Calculated properties

- alpha-Sc, -1.5% strain applied along the [0001] axis: PET-OMAD-S (machine-learned potential) minimum optical phonon frequency ω_min at the Γ point (imaginary modes negative) 141.4 1/cm
- trigonal ZnMgO2 (P3m1): GGA-PBEsol minimum optical phonon frequency ω_min at the Γ point (imaginary modes negative) 131.1 1/cm, mean phonon thermal conductivity κ_ph at a temperature of 300 K 42.00 W/m·K, lattice thermal conductivity κ_⊥ (normal to c) at 300 K 46.57 W/m·K, lattice thermal conductivity in the c direction at 300 K 32.87 W/m·K, average κ_L at 300 K (isotopically pure) 45.74 W/m·K
- NiAs-type MgSe: GGA-PBEsol minimum optical phonon frequency ω_min at the Γ point (imaginary modes negative) 125.9 1/cm, mean phonon thermal conductivity κ_ph at a temperature of 300 K 4.991 W/m·K, lattice thermal conductivity κ_⊥ (normal to c) at 300 K 4.335 W/m·K, lattice thermal conductivity in the c direction at 300 K 6.304 W/m·K, average κ_L at 300 K (isotopically pure) 5.147 W/m·K
- orthorhombic GaIn2PAs2 (Imm2), (100) plane strained biaxially by +1.5%, remaining dimensions unchanged: GGA-PBE minimum optical phonon frequency ω_min at the Γ point (imaginary modes negative) 52.19 1/cm
- trigonal MoWCSi (P3m1): GGA-PBEsol minimum optical phonon frequency ω_min at the Γ point (imaginary modes negative) 169.5 1/cm, phonon resistivity ρ_ph perpendicular to c at T = 300 K 26.66 μΩ·cm, c-axis electron-phonon resistivity at 300 K 13.71 μΩ·cm, λ_ep 0.312, 300 K electron mean free path 7.997 nm
- defect chalcopyrite Ga2ZnS4: GGA-PBEsol minimum optical phonon frequency ω_min at the Γ point (imaginary modes negative) 104.2 1/cm, mean phonon thermal conductivity κ_ph at a temperature of 300 K 12.83 W/m·K, lattice thermal conductivity κ_⊥ (normal to c) at 300 K 11.46 W/m·K, lattice thermal conductivity in the c direction at 300 K 15.57 W/m·K, average κ_L at 300 K (isotopically pure) 13.23 W/m·K
- cubic GaAgPtRu (F-43m), cell parameters taken from RuPtAgAl: r²SCAN minimum optical phonon frequency ω_min at the Γ point (imaginary modes negative) 131.4 1/cm, λ_ep 0.421, 300 K electron mean free path 5.058 nm
- delafossite CuScO2 (R-3m), at 7.5 GPa: GGA-PBEsol minimum optical phonon frequency ω_min at the Γ point (imaginary modes negative) 125.4 1/cm